- BaPd₄B in No. 62: r²SCAN ρλ product along the least favorable axis 60.8 ×10⁻¹⁶ Ω m²
- Sc₄Zr in No. 87: r²SCAN ρλ product along the least favorable axis 21.2 ×10⁻¹⁶ Ω m², spin polarization of the current 27 %
- HfTaMn in No. 107: r²SCAN ρλ product along the least favorable axis 18.4 ×10⁻¹⁶ Ω m²
- BaPdScS₃ in No. 63: r²SCAN ρλ product along the least favorable axis 104 ×10⁻¹⁶ Ω m²
- Ag5In3 in C2/c: r²SCAN ρλ product along the least favorable axis 15.1 ×10⁻¹⁶ Ω m²
- Er₂FeSi₂ in No. 12: r²SCAN ρλ product along the least favorable axis 84.6 ×10⁻¹⁶ Ω m²
- SrNi₂Sb₂ in No. 139: r²SCAN ρλ product along the least favorable axis 15.5 ×10⁻¹⁶ Ω m²
- Mg₆InBi₅ in No. 2: r2SCAN+rVV10 ρλ product along the least favorable axis 45.2 ×10⁻¹⁶ Ω m²